Si2CGe (Pmm2); optB86b-vdW; cell volume V (4 atoms): 62.69 Å³
Ba2PtO4 (Cmmm); SG4; cell volume V: 266.7 Å³; number of formula units Z: 2
KS₆Sn₂Tl (P1); r2SCAN+rVV10; cell volume V (Z = 1): 276.1 Å³
As₂MoTa (P3̄m1); MACE-MPA-0 (machine-learned potential); cell volume V: 66.59 Å³; number of atoms in the cell: 4
LiTl2V3F12 (R-3m); r2SCAN+U; cell volume V (hexagonal axes): 820.3 Å³; number of atoms in the cell: 54
HfPdRhZr (F4̄3m); DFT (r2SCAN); cell volume V: 286.2 Å³; number of atoms in the cell: 16
C₄Ge₂Si₃Sn₃ (Pmm2); DFT (r2SCAN); cell volume V: 196.7 Å³; number of atoms in the cell: 12
AlAu₈Zn₂ (C2/m); DFT (r2SCAN); cell volume V: 369.4 Å³; number of formula units Z: 2
ZnGaGeCON (P3m1); hybrid DFT (HSE06); cell volume V (6 atoms): 70.38 Å³; volume per atom: 11.73 Å³
Al₂LaO₆Y (R32); revPBE; cell volume V (hexagonal axes): 329.4 Å³; number of formula units Z: 3
B₂Ba₂MnO₆ (C2/m); hybrid DFT (HSE06) (remark: not the ground state); cell volume V (22 atoms): 287.7 Å³; volume per atom: 13.08 Å³
BeS₄Zn₃ (R3m); r2SCANh; cell volume V (hexagonal axes): 439.2 Å³; number of atoms in the cell: 24; volume per atom: 18.30 Å³
CsSbTe₂ (R3m); r2SCAN+rVV10; cell volume V (hexagonal axes, 12 atoms): 466.3 Å³; volume per atom: 38.86 Å³
Cl₁₂FeRb₄Sb (P4/mmm); r2SCAN+U+rVV10; cell volume V (Z = 1): 490.7 Å³
cubic Cl₆HfTl₂ (Fm3̄m); DFT (PBE); cell volume V (Z = 4): 1086 Å³; volume per atom: 30.18 Å³
Fe₂PbSn₃ (Fmm2); DFT (r2SCAN); cell volume V: 487.8 Å³; number of formula units Z: 4